Computed values

Compound; Symmetry; System; Functional; Result
Au2Li2KAs2; R-3m, rhombohedral; -; DFT-r2SCAN; atomic volume 21.0 Å^3/atom
Ba2SrTeO6; R-3; Sr vacancy; r²SCAN with HSE06 band edges; "(2+/-) CTL above the VBM 1.14 eV; (2+/-) CTL below the CBM 4.14 eV; (-/2-) CTL above the VBM 1.35 eV; (-/2-) CTL below the CBM 3.93 eV"
Pt2Si3; P63/mmc, hexagonal; -; OFR2; density of electronic states g(E) within roughly 0.2 eV on either side of the Fermi level 0.285 states/eV per atom
Ta6Mg3O11; P-3m1, trigonal; -; DFT-r2SCAN; "root-mean-square displacement of Mg along one axis at 298 K 0.068 angstrom; root-mean-square displacement of Ta along one axis at 298 K 0.048 angstrom; root-mean-square displacement of O along one axis at 298 K 0.067 angstrom"